Calculations on iridium-193 Mössbauer spectra of orthorhombic NpIrSn [Amm2] with r2SCAN yield an average isomer shift relative to Ir metal of 0.94 mm/s.

With r2SCAN, we obtain for iridium-193 Mössbauer spectra of monoclinic La4Ir4Ge3 [C2/c] an average isomer shift relative to Ir metal of 0.75 mm/s.